Simulation summary

Compound & Space group & Case & Method & Remark & Result \\
\hline
AgF & P63/mmc & - & r2SCAN + SOC & - & spin splitting ΔE$_{VB}$ 0.00 meV; valence-band spin-splitting strength α$_v$ 0.00 eV Å; conduction-band spin splitting 0.00 meV; spin-splitting coefficient α for conduction electrons 0.00 eV Å \\
SrCaSi & Pnma & - & r²SCAN & - & wavenumber of the most intense Raman band 229 cm⁻¹; integrated intensity of the strongest Raman line as a percentage of the total 44; scattering efficiency of the strongest Raman line 5300 ×10⁻⁹ per cm per sr; Raman efficiency summed over all modes 12000 ×10⁻⁹ per cm per sr; average ion-clamped dielectric constant 12.16 \\
HfPTe & C2/m & - & r²SCAN & - & D(E) averaged from about 0.4 eV below to about 0.4 eV above E$_F$ 0.141 states/eV per atom \\
AuEu & Cmcm & - & PBEsol+SOC & - & largest local spin magnetic moment μ$_{spin}$ 6.520 Bohr magnetons; maximum on-site orbital magnetic moment (absolute value) 0.408 Bohr magnetons \\
SrCuTe$_2$O$_6$ & C2/c & - & r²SCAN & - & C$_{11}$ 60.2 GPa; C$_{12}$ 23.9 GPa; C$_{13}$ 38.4 GPa; C$_{22}$ 97.4 GPa; C$_{23}$ 51.3 GPa; C$_{33}$ 84.1 GPa \\
AgCoLa$_2$C & P4/mmm & - & r²SCAN & - & occupation n_5d per La atom 2.2; occupied La 5d band centre relative to E$_F$ -2.14 eV; occupation n_4f per La atom 0.2; occupied La 4f band centre relative to E$_F$ -1.94 eV; occupation n_3d per Co atom 7.7; occupied Co 3d band centre relative to E$_F$ -2.23 eV \\
InZnCuSc & F$\bar{4}$3m & - & r²SCAN & - & rigidity modulus 46.1 GPa; modulus of elasticity in tension 119 GPa; Poisson's ratio 0.29; crystallographic density D$_x$ 7.10 g cm⁻³; bulk modulus 96.2 GPa; elastic anisotropy (universal index) 1.3 \\
CoSbS3 & Pnma & S on Sb's site, in the growth that favours it most & r2SCAN with HSE06 band edges & further charges may be stable & formation energy at the VBM for charge state -1 1.89 eV \\